First-principles data

Compound	Symmetry	Method	Other spins edge below the valence band top [eV]	Other spins edge above the conduction band bottom [eV]
K₅CmMo₄O₁₆	#10	r²SCAN	0.60	0.08
BaZnCrF₇	#14	r2SCAN+U	1.04	0.87
CaCo₂Mn₄O₁₂	#5	r2SCAN+U+rVV10	0.45	0.52
Na₃CrPu₂Se₆	#12	r²SCAN	1.26	1.22
Rb₂Ni₃PdF₁₂	#166	r2SCAN+U	0.23	0.02
C₉H₆EuN₃O₇	#2	r2SCAN+rVV10	0.11	2.18
Cu2FeCrO4	P-3m1	r2SCAN+U	0.01	1.39
In₅Np₂Cl₁₂	#12	r2SCAN+U	0.80	1.67